DFT results

Compound  Symmetry  Theory  Highest spin magnetic moment μ_spin in any atom-centered sphere with the neodymium 4f moments left out [μ_B]  Energy of the lowest competing magnetic order relative to the lowest altermagnetic order [meV per magnetic atom]
NdEuCuS3  Pnma  r2SCAN  6.80  -1.3